Within r2SCAN + spin-orbit coupling, electrons in orthorhombic-I ZrO2 (Pbca) is found to have a highest power factor over relaxation time (300 K) of 16 ×10¹⁰ W/(m K² s), a highest power factor over relaxation time (600 K) of 37 ×10¹⁰ W/(m K² s) and a highest power factor over relaxation time (900 K) of 49 ×10¹⁰ W/(m K² s).
Within r2SCAN + spin-orbit coupling, electrons in Li5Pt2H9 (I4/mcm) (remark: The undoped crystal's own electrons and holes change the coefficient by 10 μV/K or more up to 10¹⁸ per cm³ at 300 K, up to 10¹⁹ at 600 K and up to 10²⁰ at 900 K, and the second set's often at heavier doping and lower temperature too. Those values hang on the gap, and on giving electrons and holes the same relaxation time. r2SCAN usually makes a gap too narrow. HSE06 gives these bands a gap of 0.78 eV) is found to have a highest power factor over relaxation time (300 K) of 2.9 ×10¹⁰ W/(m K² s), a highest power factor over relaxation time (600 K) of 8.0 ×10¹⁰ W/(m K² s) and a highest power factor over relaxation time (900 K) of 14 ×10¹⁰ W/(m K² s).
Valence-band holes in CrNa$_2$O$_4$ (Cmcm, no. 63) was studied in HSE06 + spin-orbit coupling, where its highest power factor over relaxation time (300 K) equals 10 ×10¹⁰ W/(m K² s), its highest power factor over relaxation time (600 K) equals 20 ×10¹⁰ W/(m K² s) and its highest power factor over relaxation time (900 K) equals 21 ×10¹⁰ W/(m K² s).
Electrons in Cu2SnSe2S (Cmc21) was studied in HSE06 + spin-orbit coupling, where its highest power factor over relaxation time (with a coefficient of at least 100 microvolt per K, 300 K) equals 1.1 ×10¹⁰ W/(m K² s) and its highest power factor over relaxation time (with a coefficient of at least 100 microvolt per K, 600 K) equals 3.1 ×10¹⁰ W/(m K² s).
Within HSE06 + spin-orbit coupling, valence-band holes in spinel Mg$_2$SiO$_4$ is found to have a highest power factor over relaxation time (300 K) of 41 ×10¹⁰ W/(m K² s), a highest power factor over relaxation time (600 K) of 53 ×10¹⁰ W/(m K² s) and a highest power factor over relaxation time (900 K) of 57 ×10¹⁰ W/(m K² s).
Within r2SCAN + spin-orbit coupling, valence-band holes in SrBa$_3$Ge$_2$O$_8$ (P$\bar{3}$m1, no. 164) (remark: The holes are so heavy that they may hop rather than move in bands, which the calculation assumes) is found to have a highest power factor over relaxation time (300 K) of 12 ×10¹⁰ W/(m K² s), a highest power factor over relaxation time (600 K) of 19 ×10¹⁰ W/(m K² s) and a highest power factor over relaxation time (900 K) of 22 ×10¹⁰ W/(m K² s).
Electrons in IrGa3 (P42/mnm) was studied in r2SCAN + spin-orbit coupling (remark: The undoped crystal's own electrons and holes change the coefficient by 10 μV/K or more up to 10¹⁹ per cm³ at 300 K, up to 10²⁰ at 600 K and up to 10²⁰ at 900 K, and the second set's often at heavier doping and lower temperature too. Those values, of which some even have their sign reversed, hang on the gap, and on giving electrons and holes the same relaxation time. HSE06 gives these bands no gap), where its highest power factor over relaxation time (with a coefficient of at least 100 microvolt per K, 600 K) equals 29 ×10¹⁰ W/(m K² s).
Within r2SCAN + spin-orbit coupling, valence-band holes in YBaS$_2$F (P4/mmm, no. 123) is found to have a highest power factor over relaxation time (300 K) of 7.3 ×10¹⁰ W/(m K² s), a highest power factor over relaxation time (600 K) of 28 ×10¹⁰ W/(m K² s) and a highest power factor over relaxation time (900 K) of 55 ×10¹⁰ W/(m K² s).
Within r2SCAN + spin-orbit coupling, valence-band holes in Sc$_2$CaTe$_4$ (P2/m, no. 10) (remark: The undoped crystal's own electrons and holes change the coefficient by 10 μV/K or more up to 10¹⁸ per cm³ at 300 K, up to 10¹⁹ at 600 K and up to 10²⁰ at 900 K, and the second set's often at heavier doping and lower temperature too. Those values hang on the gap, and on giving electrons and holes the same relaxation time. r2SCAN usually makes a gap too narrow. HSE06 gives these bands a gap of 0.54 eV) is found to have a highest power factor over relaxation time (with a coefficient of at least 100 microvolt per K, 300 K) of 2.4 ×10¹⁰ W/(m K² s) and a highest power factor over relaxation time (with a coefficient of at least 100 microvolt per K, 600 K) of 10 ×10¹⁰ W/(m K² s).
Within r2SCAN + spin-orbit coupling, mobile electrons in Cs$_3$GeF$_7$ (P4/mbm, no. 127) is found to have a highest power factor over relaxation time (300 K) of 3.0 ×10¹⁰ W/(m K² s), a highest power factor over relaxation time (600 K) of 8.2 ×10¹⁰ W/(m K² s) and a highest power factor over relaxation time (900 K) of 14 ×10¹⁰ W/(m K² s).
Within HSE06 + spin-orbit coupling, mobile electrons in Hf$_3$Ba$_4$S$_{10}$ (I4/mmm, no. 139) is found to have a highest power factor over relaxation time (300 K) of 6.1 ×10¹⁰ W/(m K² s), a highest power factor over relaxation time (600 K) of 13 ×10¹⁰ W/(m K² s) and a highest power factor over relaxation time (900 K) of 21 ×10¹⁰ W/(m K² s).
Within HSE06 + spin-orbit coupling, mobile electrons in K$_2$B$_6$H$_6$ (Fm$\bar{3}$m, no. 225) is found to have a highest power factor over relaxation time (with a coefficient of at least 100 microvolt per K, 300 K) of 15 ×10¹⁰ W/(m K² s).
Electrons in NaBH4 (P42/nmc) was studied in HSE06 + spin-orbit coupling, where its highest power factor over relaxation time (300 K) equals 15 ×10¹⁰ W/(m K² s), its highest power factor over relaxation time (600 K) equals 47 ×10¹⁰ W/(m K² s) and its highest power factor over relaxation time (900 K) equals 88 ×10¹⁰ W/(m K² s).
Within r2SCAN + spin-orbit coupling, mobile electrons in Ti$_3$La$_2$O$_9$ (P$\bar{1}$, no. 2) is found to have a highest power factor over relaxation time (300 K) of 9.9 ×10¹⁰ W/(m K² s), a highest power factor over relaxation time (600 K) of 14 ×10¹⁰ W/(m K² s) and a highest power factor over relaxation time (900 K) of 16 ×10¹⁰ W/(m K² s).
Within r2SCAN + spin-orbit coupling, valence-band holes in Sn$_2$Mg$_3$Ba (C2/m, no. 12) (remark: The undoped crystal's own electrons and holes change the coefficient by 10 μV/K or more up to 10²¹ per cm³ at 300 K, up to 10²¹ at 600 K and up to 10²¹ at 900 K, and the second set's often at heavier doping and lower temperature too. Those values hang on the overlap, and on giving electrons and holes the same relaxation time. r2SCAN can close a real gap. HSE06 gives these bands no gap) is found to have a highest power factor over relaxation time (300 K) of 1.3 ×10¹⁰ W/(m K² s), a highest power factor over relaxation time (600 K) of 4.5 ×10¹⁰ W/(m K² s) and a highest power factor over relaxation time (900 K) of 6.9 ×10¹⁰ W/(m K² s).
Valence-band holes in PtCoCuS$_4$ (Imma, no. 74) was studied in HSE06 + spin-orbit coupling, where its highest power factor over relaxation time (300 K) equals 13 ×10¹⁰ W/(m K² s), its highest power factor over relaxation time (600 K) equals 39 ×10¹⁰ W/(m K² s) and its highest power factor over relaxation time (900 K) equals 62 ×10¹⁰ W/(m K² s).
Valence-band holes in AgY$_2$F$_7$ (R$\bar{3}$m, no. 166) was studied in r2SCAN + spin-orbit coupling (remark: The holes are so heavy that they may hop rather than move in bands, which the calculation assumes), where its highest power factor over relaxation time (300 K) equals 4.2 ×10¹⁰ W/(m K² s), its highest power factor over relaxation time (600 K) equals 8.1 ×10¹⁰ W/(m K² s) and its highest power factor over relaxation time (900 K) equals 8.6 ×10¹⁰ W/(m K² s).
Within r2SCAN + spin-orbit coupling, mobile electrons in Bi$_2$AsS$_2$ (C2/m, no. 12) (remark: The undoped crystal's own electrons and holes change the coefficient by 10 μV/K or more up to 10¹⁹ per cm³ at 300 K, up to 10²⁰ at 600 K and up to 10²⁰ at 900 K, and the second set's often at heavier doping and lower temperature too. Those values hang on the gap, and on giving electrons and holes the same relaxation time. r2SCAN usually makes a gap too narrow. HSE06 gives these bands a gap of 0.12 eV) is found to have a highest power factor over relaxation time (300 K) of 6.6 ×10¹⁰ W/(m K² s), a highest power factor over relaxation time (600 K) of 16 ×10¹⁰ W/(m K² s) and a highest power factor over relaxation time (900 K) of 31 ×10¹⁰ W/(m K² s).
Within HSE06, electrons in DyAs (Fm-3m) is found to have a highest power factor over relaxation time (300 K) of 2.0 ×10¹⁰ W/(m K² s), a highest power factor over relaxation time (600 K) of 7.6 ×10¹⁰ W/(m K² s) and a highest power factor over relaxation time (900 K) of 16 ×10¹⁰ W/(m K² s).
Within r2SCAN + spin-orbit coupling, mobile electrons in defect chalcopyrite Ga$_2$HgS$_4$ (I$\bar{4}$, no. 82) is found to have a highest power factor over relaxation time (with a coefficient of at least 100 microvolt per K, 900 K) of 9.7 ×10¹⁰ W/(m K² s).
Within r2SCAN + spin-orbit coupling, holes in BaCa(CO3)2 (P21/m) is found to have a highest power factor over relaxation time (300 K) of 7.5 ×10¹⁰ W/(m K² s), a highest power factor over relaxation time (600 K) of 16 ×10¹⁰ W/(m K² s) and a highest power factor over relaxation time (900 K) of 23 ×10¹⁰ W/(m K² s).
Mobile electrons in ZnCd$_2$O$_3$ (Imm2, no. 44) was studied in r2SCAN + spin-orbit coupling (remark: The undoped crystal's own electrons and holes change the coefficient by 10 μV/K or more up to 10¹⁸ per cm³ at 600 K and up to 10¹⁹ at 900 K, and the second set's often at heavier doping and lower temperature too. Those values hang on the gap, and on giving electrons and holes the same relaxation time. r2SCAN usually makes a gap too narrow. HSE06 gives these bands a gap of 1.25 eV), where its highest power factor over relaxation time (with a coefficient of at least 100 microvolt per K, 600 K) equals 2.8 ×10¹⁰ W/(m K² s) and its highest power factor over relaxation time (with a coefficient of at least 100 microvolt per K, 900 K) equals 5.7 ×10¹⁰ W/(m K² s).
Mobile electrons in norsethite BaMgC$_2$O$_6$ (R$\bar{3}$m, no. 166) was studied in r2SCAN + spin-orbit coupling, where its highest power factor over relaxation time (300 K) equals 6.4 ×10¹⁰ W/(m K² s), its highest power factor over relaxation time (600 K) equals 20 ×10¹⁰ W/(m K² s) and its highest power factor over relaxation time (900 K) equals 36 ×10¹⁰ W/(m K² s).
Valence-band holes in cubic double perovskite WMgSr$_2$O$_6$ was studied in HSE06 + spin-orbit coupling, where its highest power factor over relaxation time (300 K) equals 32 ×10¹⁰ W/(m K² s), its highest power factor over relaxation time (600 K) equals 66 ×10¹⁰ W/(m K² s) and its highest power factor over relaxation time (900 K) equals 84 ×10¹⁰ W/(m K² s).
Within HSE06 + spin-orbit coupling, valence-band holes in Sc$_2$Se$_3$O$_9$ (P6$_3$/m, no. 176) (remark: The holes are so heavy that they may hop rather than move in bands, which the calculation assumes) is found to have a highest power factor over relaxation time (300 K) of 11 ×10¹⁰ W/(m K² s), a highest power factor over relaxation time (600 K) of 10 ×10¹⁰ W/(m K² s) and a highest power factor over relaxation time (900 K) of 10 ×10¹⁰ W/(m K² s).
Electrons in Bi2O3 (P63mc) was studied in HSE06 + spin-orbit coupling, where its highest power factor over relaxation time (300 K) equals 6.4 ×10¹⁰ W/(m K² s), its highest power factor over relaxation time (600 K) equals 18 ×10¹⁰ W/(m K² s) and its highest power factor over relaxation time (900 K) equals 30 ×10¹⁰ W/(m K² s).
Valence-band holes in W$_2$UNa$_2$O$_{10}$ (P$\bar{1}$, no. 2) was studied in HSE06 + spin-orbit coupling (remark: The holes are so heavy that they may hop rather than move in bands, which the calculation assumes), where its highest power factor over relaxation time (300 K) equals 4.8 ×10¹⁰ W/(m K² s), its highest power factor over relaxation time (600 K) equals 5.4 ×10¹⁰ W/(m K² s) and its highest power factor over relaxation time (900 K) equals 5.4 ×10¹⁰ W/(m K² s).
Within r2SCAN + spin-orbit coupling, mobile electrons in Bi$_3$AsS$_3$ (P2$_1$/m, no. 11) (remark: The undoped crystal's own electrons and holes change the coefficient by 10 μV/K or more up to 10¹⁹ per cm³ at 300 K, up to 10¹⁹ at 600 K and up to 10²⁰ at 900 K, and the second set's often at heavier doping and lower temperature too. Those values, of which some even have their sign reversed, hang on the gap, and on giving electrons and holes the same relaxation time. r2SCAN usually makes a gap too narrow. HSE06 gives these bands a gap of 0.05 eV) is found to have a highest power factor over relaxation time (300 K) of 8.6 ×10¹⁰ W/(m K² s), a highest power factor over relaxation time (600 K) of 27 ×10¹⁰ W/(m K² s) and a highest power factor over relaxation time (900 K) of 47 ×10¹⁰ W/(m K² s).
Mobile electrons in AgLuSi (P$\bar{6}$2m, no. 189) was studied in HSE06 + spin-orbit coupling, where its highest power factor over relaxation time (300 K) equals 1.7 ×10¹⁰ W/(m K² s), its highest power factor over relaxation time (600 K) equals 3.9 ×10¹⁰ W/(m K² s) and its highest power factor over relaxation time (900 K) equals 7.5 ×10¹⁰ W/(m K² s).
Within HSE06 + spin-orbit coupling, holes in AgVF6 (P42/mcm) (remark: The holes are so heavy that they may hop rather than move in bands, which the calculation assumes) is found to have a highest power factor over relaxation time (300 K) of 12 ×10¹⁰ W/(m K² s), a highest power factor over relaxation time (600 K) of 12 ×10¹⁰ W/(m K² s) and a highest power factor over relaxation time (900 K) of 10 ×10¹⁰ W/(m K² s).
Within r2SCAN + spin-orbit coupling, mobile electrons in Ni2In-type CaH$_2$ (remark: The undoped crystal's own electrons and holes change the coefficient by 10 μV/K or more up to 10¹⁸ per cm³ at 900 K, and the second set's often at heavier doping and lower temperature too. Those values hang on the gap, and on giving electrons and holes the same relaxation time. r2SCAN usually makes a gap too narrow. HSE06 gives these bands a gap of 1.50 eV) is found to have a highest power factor over relaxation time (300 K) of 12 ×10¹⁰ W/(m K² s), a highest power factor over relaxation time (600 K) of 33 ×10¹⁰ W/(m K² s) and a highest power factor over relaxation time (900 K) of 60 ×10¹⁰ W/(m K² s).
Within r2SCAN + spin-orbit coupling, valence-band holes in KCaBe$_2$B$_2$O$_6$F (P$\bar{3}$1c, no. 163) is found to have a highest power factor over relaxation time (300 K) of 19 ×10¹⁰ W/(m K² s), a highest power factor over relaxation time (600 K) of 21 ×10¹⁰ W/(m K² s) and a highest power factor over relaxation time (900 K) of 20 ×10¹⁰ W/(m K² s).